Calculated properties

Task: estimate the optB88-vdW result for GeSc2S4 (space group I-4m2) (remark: doubtful: it includes the strain energy of another functional's geometry).
Answer: formation energy -1.61 eV/atom

Q: What does r2SCAN meta-GGA give for LaSeS (space group I4/mmm)?
A: The band centre from the Fermi level (filled shells, S 3p) is -3.26 eV.